Compound & Space group & Functional & Bulk modulus [GPa] \\
\hline
AgCu$_{5}$P & #123 & MACE-MPA-0 (machine-learned potential) & 111 \\
Ca$_{2}$HfSnN$_{4}$ & #166 & r2SCAN+rVV10 & 174 \\
MnRh$_{4}$ & #87 & r²SCAN & 229 \\
CaLaSe$_{2}$ & #123 & PBEsol & 65 \\